When monoclinic Bi2Cu2Sr in P21/m is calculated with r²SCAN+rVV10, the free-carrier plasma energy without interband screening is 4.30 eV, the lowest unscreened intraband plasma energy over electric-field directions is 2.35 eV, the ħω of the lowest plasmon is 12.31 eV, the percentage of solar radiation absorbed by an opaque slab is 47 %, the visible transmittance T_vis at a film thickness of 10 nm is 28 % and the width of the hyperbolic region is 0.26 eV.